We ran r²SCAN on Ti3IrTe6 (R-3) and found that its DOS(EF) is 0.53 per eV per atom.
When AuInBi (C2/m) is calculated with r2SCAN+rVV10, the DOS(EF) is 0.34 per eV per atom.